Calculated properties

We ran r2SCAN+U on TlCr₂HfO₈ (space group P2/c) and found that its magnetization M is 0.08 Bohr magnetons per atom.
We ran r2SCAN on substitutional Pt in bcc W (on 1 of 32 sublattice sites) and found that its density of states within about 0.4 eV of the Fermi energy is 0.487 states/eV per atom.
We ran r2SCAN+rVV10 on C₂H₈Cl₅Hg₂N (space group P2₁/c) and found that its energy above the convex hull is 42 meV per atom, its cohesive energy is 3.15 eV per atom, its crystallographic density Dx is 3.82 g cm⁻³ and its ΔHf (incl. SOC) is -0.544 eV per atom.
We ran r2SCAN on TiV₂B (space group Cmcm) and found that its shear elastic modulus is 69.7 GPa, its E-modulus is 187 GPa, its Poisson's ratio is 0.34, its crystallographic density Dx is 5.47 g cm⁻³, its bulk modulus is 194 GPa and its universal elastic anisotropy (AU) is 3.7.
When CoGeTeO₆ (space group P3̄1c) is calculated with r2SCAN+U, the electron effective mass for density of states calculations is 0.35 mₑ, the effective density of states in the conduction band at 300 K is 5.2e+18 cm^-3, the CB1–CB2 separation within the CBM spin channel is 1.12 eV, the effective mass of a hole (m*h) is 7.8 mₑ, the hole DOS effective mass is 13 mₑ and the valence-band effective DOS at 300 K is 1.2e+21 cm^-3.
We ran r2SCAN on Ba₂NpO₃N (space group Immm) and found that its conduction-band effective mass is 5.90 mₑ.
When CdLaCuAsP (space group Cm) is calculated with r2SCAN, the volume is 22.3 A^3/atom.
We ran HSE06 with r2SCAN's spin-orbit shift on Mo0.75W0.25Se2 on HfSe2 and found that its calculated Eg(HfSe₂) is 1.132 eV and its calculated Eg(Mo₀.₇₅W₀.₂₅Se₂) is 1.776 eV.
We ran r2SCAN on Sc₈CuRuRh₂ (space group I4/mmm) and found that its lowest zone-centre optic mode frequency (negative when imaginary) is 69.02 1/cm.
We ran r2SCAN on Sc₅Sn₃P (space group P6₃/mcm) and found that its density of states at the Fermi level with spin-orbit coupling is 0.37 per eV per atom.
When Ba₂AuP (space group Fm3̄m) is calculated with TASK, the directionally averaged hole effective mass (harmonic mean) is 0.313 mₑ.
We ran r2SCAN with HSE06 band edges on a LaTe contact to β-Ga₂O₃(001) (remark: this method failed its lab check) and found that its Schottky barrier to the conduction band is -0.07 eV and its Schottky barrier to the valence band is 4.26 eV.